DFT results

With r2SCAN with HSE06 band edges, we obtain for an O interstitial in Mg4Bi2O9 [P-3c1] a number of unpaired electrons per defect of charge +2 of 2, a number of unpaired electrons per defect of charge +1 of 1 and a number of unpaired electrons per defect of charge 0 of 0.00. Calculations on a Te vacancy in BaGeTeO6 [P312] with r2SCAN with HSE06 band edges (remark: further charges may be stable) yield a number of unpaired electrons per defect of charge -3 of 1 and a number of unpaired electrons per defect of charge -4 of 0.00. Calculations on Li on Cd's site in CdZn4O5 [I-4m2] with r2SCAN with HSE06 band edges (remark: further charges may be stable) yield a number of unpaired electrons per defect of charge 0 of 1 and a number of unpaired electrons per defect of charge -1 of 0.00. With r2SCAN+rVV10 with HSE06 band edges, we obtain for a Ge vacancy in ZnCu2GeTe3S [Cm] a number of unpaired electrons per defect of charge +2 of 0.00, a number of unpaired electrons per defect of charge +1 of 1, a number of unpaired electrons per defect of charge 0 of 0.00 and a number of unpaired electrons per defect of charge -2 of 0.00. With r2SCAN+rVV10 with HSE06 band edges, we obtain for a Ge-on-Zn antisite defect in kesterite-type ZnCu2GeTe4 (remark: further charges may be stable) a number of unpaired electrons per defect of charge +2 of 0.00, a number of unpaired electrons per defect of charge +1 of 1 and a number of unpaired electrons per defect of charge 0 of 0.00. Calculations on As vacancy in Ca5Ga2As6 [Pbam] (site 4h at 0.02 0.41 0.5) with r2SCAN with HSE06 band edges yield a number of unpaired electrons per defect of charge +1 of 0.00, a number of unpaired electrons per defect of charge 0 of 1 and a number of unpaired electrons per defect of charge -1 of 0.00. With r2SCAN with HSE06 band edges, we obtain for Si replacing B in low-pressure magnesium boron nitride a number of unpaired electrons per defect of charge +1 of 0.00, a number of unpaired electrons per defect of charge 0 of 1 and a number of unpaired electrons per defect of charge -1 of 0.00. With r2SCAN with HSE06 band edges, we obtain for an O vacancy in MoRb2O2F4 [Ama2] (remark: further charges may be stable) a number of unpaired electrons per defect of charge +2 of 0.00 and a number of unpaired electrons per defect of charge +1 of 1. Calculations on a Si interstitial in TiSi2O6 [C2/c] with r2SCAN with HSE06 band edges yield a number of unpaired electrons per defect of charge +4 of 0.00, a number of unpaired electrons per defect of charge +2 of 0.00 and a number of unpaired electrons per defect of charge +1 of 1. Calculations on Al replacing Ti in pyrochlore thulium titanate with r2SCAN with HSE06 band edges (remark: further charges may be stable) yield a number of unpaired electrons per defect of charge +2 of 1 and a number of unpaired electrons per defect of charge -1 of 0.00. Calculations on F on Se's site in Cu2MoSe4 [P-42m] with r2SCAN+rVV10 with HSE06 band edges (remark: further charges may be stable) yield a number of unpaired electrons per defect of charge +1 of 0.00 and a number of unpaired electrons per defect of charge 0 of 1. Calculations on Mo replacing In in zinc-blende indium arsenide with r2SCAN+rVV10 with HSE06 band edges (remark: further charges may be stable) yield a number of unpaired electrons per defect of charge +1 of 2. With r2SCAN with HSE06 band edges, we obtain for a S vacancy in GaPSeS3 [P1] (site 1a: 0.36 0.86 0.26) (remark: further charges may be stable) a number of unpaired electrons per defect of charge +2 of 0.00, a number of unpaired electrons per defect of charge 0 of 0.00, a number of unpaired electrons per defect of charge -1 of 1 and a number of unpaired electrons per defect of charge -2 of 0.00. With r2SCAN with HSE06 band edges, we obtain for N replacing O in Bi2Te4O11 [P2_1/c] (4e Wyckoff site, (x, y, z) = (0.37, 0.52, 0.04)) a number of unpaired electrons per defect of charge +3 of 0.00, a number of unpaired electrons per defect of charge +2 of 1, a number of unpaired electrons per defect of charge +1 of 0.00 and a number of unpaired electrons per defect of charge -1 of 0.00. With r2SCAN+rVV10 with HSE06 band edges, we obtain for As replacing S in InSiS3 [C2/m] (Wyckoff position 4i (0.43, 0, 0.74)) a number of unpaired electrons per defect of charge +3 of 0.00, a number of unpaired electrons per defect of charge +1 of 0.00, a number of unpaired electrons per defect of charge 0 of 1 and a number of unpaired electrons per defect of charge -1 of 0.00. Calculations on a Na vacancy in Ga2Na2GeO6 [C2/m] with r2SCAN with HSE06 band edges (remark: further charges may be stable) yield a number of unpaired electrons per defect of charge 0 of 1 and a number of unpaired electrons per defect of charge -1 of 0.00. With r2SCAN with HSE06 band edges, we obtain for an O interstitial in wolframite-type indium vanadate a number of unpaired electrons per defect of charge +3 of 1, a number of unpaired electrons per defect of charge +2 of 0.00, a number of unpaired electrons per defect of charge +1 of 1, a number of unpaired electrons per defect of charge 0 of 0.00 and a number of unpaired electrons per defect of charge -2 of 0.00. With r2SCAN with HSE06 band edges, we obtain for N on O's site in BaAl2(P2O7)2 [P-1] (site 2i at 0.32 0.37 0.24) a number of unpaired electrons per defect of charge +2 of 1, a number of unpaired electrons per defect of charge +1 of 0.00, a number of unpaired electrons per defect of charge 0 of 1 and a number of unpaired electrons per defect of charge -1 of 0.00. With r2SCAN with HSE06 band edges, we obtain for Cl replacing O in lanthanum vanadate (LaVO4) [P2_1/c] (4e Wyckoff site, (x, y, z) = (0.34, 0.61, 0.02)) (remark: further charges may be stable) a number of unpaired electrons per defect of charge +1 of 0.00 and a number of unpaired electrons per defect of charge 0 of 1. With r2SCAN with HSE06 band edges, we obtain for Li on Mg's site in MgSc2S4 [Fd-3m] a number of unpaired electrons per defect of charge 0 of 1 and a number of unpaired electrons per defect of charge -1 of 0.00. With r2SCAN+rVV10 with HSE06 band edges, we obtain for a Te-on-F antisite defect in AgBaTeF [P4/nmm] (remark: further charges may be stable) a number of unpaired electrons per defect of charge +1 of 0.00, a number of unpaired electrons per defect of charge 0 of 1 and a number of unpaired electrons per defect of charge -1 of 0.00. Calculations on N replacing O in Hf3CeO8 [P-1] (Wyckoff position 2i (0.01, 0.48, 0.12)) with r2SCAN with HSE06 band edges yield a number of unpaired electrons per defect of charge +3 of 0.00, a number of unpaired electrons per defect of charge +2 of 1, a number of unpaired electrons per defect of charge +1 of 0.00 and a number of unpaired electrons per defect of charge -1 of 0.00. With r2SCAN with HSE06 band edges, we obtain for Sr vacancy in Sr2(NO3)(OH)3 [P-62m] a number of unpaired electrons per defect of charge +1 of 1, a number of unpaired electrons per defect of charge 0 of 0.00, a number of unpaired electrons per defect of charge -1 of 1 and a number of unpaired electrons per defect of charge -2 of 0.00. With r2SCAN with HSE06 band edges, we obtain for F replacing O in ZnTiB2O6 [P2_1/c] (4e Wyckoff site, (x, y, z) = (0.06, 0.67, 0.9)) (remark: further charges may be stable) a number of unpaired electrons per defect of charge +1 of 0.00 and a number of unpaired electrons per defect of charge 0 of 1. With r2SCAN with HSE06 band edges, we obtain for Mg vacancy in Mg2CdO3 [P-3m1] a number of unpaired electrons per defect of charge -1 of 1 and a number of unpaired electrons per defect of charge -2 of 0.00. With r2SCAN with HSE06 band edges, we obtain for interstitial N in chalcopyrite BeSiN2 [I-42d] (remark: further charges may be stable) a number of unpaired electrons per defect of charge +3 of 0.00, a number of unpaired electrons per defect of charge +2 of 1, a number of unpaired electrons per defect of charge +1 of 2, a number of unpaired electrons per defect of charge 0 of 1 and a number of unpaired electrons per defect of charge -1 of 0.00. Calculations on F replacing O in PtPd2MgO6 [Cmmm] (crystallographic position 4j, x/a = 0, y/b = 0.15, z/c = 0.5) with r2SCAN with HSE06 band edges (remark: further charges may be stable) yield a number of unpaired electrons per defect of charge +1 of 0.00 and a number of unpaired electrons per defect of charge 0 of 1. Calculations on a Se-on-Zn antisite defect in ordered ZnSe0.75S0.25 [P-43m] with r2SCAN with HSE06 band edges (remark: further charges may be stable) yield a number of unpaired electrons per defect of charge +2 of 0.00, a number of unpaired electrons per defect of charge +1 of 1, a number of unpaired electrons per defect of charge 0 of 0.00 and a number of unpaired electrons per defect of charge -2 of 0.00. Calculations on an As vacancy in Al2Ga2As2O9 [Pbam] with r2SCAN with HSE06 band edges (remark: further charges may be stable) yield a number of unpaired electrons per defect of charge -2 of 1 and a number of unpaired electrons per defect of charge -3 of 0.00. Calculations on La on Sr's site in Sr3InRhO6 [R-3c] with r2SCAN with HSE06 band edges (remark: further charges may be stable) yield a number of unpaired electrons per defect of charge +1 of 0.00 and a number of unpaired electrons per defect of charge 0 of 1. Calculations on N replacing S in GeSeS [P2_1/c] with r2SCAN+rVV10 with HSE06 band edges yield a number of unpaired electrons per defect of charge +1 of 0.00, a number of unpaired electrons per defect of charge 0 of 1 and a number of unpaired electrons per defect of charge -1 of 0.00. Calculations on a F interstitial in yttrium fluoride (YF3) [P-3c1] with r2SCAN with HSE06 band edges yield a number of unpaired electrons per defect of charge +1 of 0.00, a number of unpaired electrons per defect of charge 0 of 1 and a number of unpaired electrons per defect of charge -1 of 0.00.